Computed values

* AuNi2MnN (No. 123): r2SCAN (remark: metallic, and in good metals electrons carry most of the heat) bulk over shear modulus 2.47, longitudinal sound speed 5.23 km/s, transverse sound speed 2.68 km/s, mean sound speed 3.01 km/s, Debye temperature 395 K, minimum lattice thermal conductivity 1.2 W/(m K)
* Mn8Nb3Ta (No. 1): r2SCAN net moment 0.04 μB/atom